According to MEAM (force field), MnFe2 in C2/m, monoclinic has a volume of the unit cell (6 atoms) of 72.03 Å³ and a volume per atom of 12.01 Å³. At the DFT (LDA) level, γ-gallium selenide in R3m, rhombohedral shows a volume of the unit cell (hexagonal axes, Z = 6) of 288.2 Å³.